First-principles data

formula; symmetry; system; method; CBM effective mass [m_e]
Cs₂SnCl₂At₂; I4/mmm; pressure: 0.5 GPa; HSE06; 0.28
KAcCuO3; C2/m; -; r2SCAN; 1.70